TaAuAl (P4/nmm)
functional: r2SCAN
real part of the dielectric function at 633 nm: 2.3
imaginary part of the relative permittivity at 633 nm: 24

Bi5HfY3 (P63/mcm, no. 193)
functional: r2SCAN+rVV10
product of resistivity and electron mean free path along the least favourable axis: 58.0 ×10⁻¹⁶ Ω m²

amorphous Co79B11Si10
functional: r2SCAN
remark: a learned potential made the glass
density: 8.14 g/cc

MnHg3Br8 (R-3m, no. 166)
functional: r2SCAN+U+rVV10
distance to the convex hull: 20 meV atom⁻¹
density: 6.20 g/cc
heat of formation with spin-orbit effects included: -0.693 eV per atom